DFT results

In₄GaAs₅ (R3̄m) / r²SCAN / cell volume V (hexagonal axes) 664.7 Å³ / number of formula units Z 3 / volume per atom 22.16 Å³
Pb₃Si₄Ge₇ (Cm) / GGA-PBE / cell volume V 735.5 Å³ / number of atoms in the cell 28
Ca₂CuZn₄Si₃ (P4̄m2) / r²SCAN / cell volume V 173.9 Å³ / number of formula units Z 1
Cs₂TeCl₄F₂ (I4/mmm) / r2SCAN+rVV10 / cell volume V (Z = 2) 520.2 Å³ / volume per atom 28.90 Å³
Bi₈AuSc₇(BO₃)₁₆ (P1̄) / r2SCANh / cell volume V (Z = 1) 913.6 Å³
K2Ni2Sn(CN)4 (Fmm2) / r²SCAN / cell volume V 883.5 Å³ / number of atoms in the cell 52
Ca16Zr15RuO48 (P-1) / r2SCAN0 / cell volume V (80 atoms) 1011 Å³ / volume per atom 12.64 Å³
CsBF₄ (P4/n) / HSE / cell volume V (12 atoms) 212.6 Å³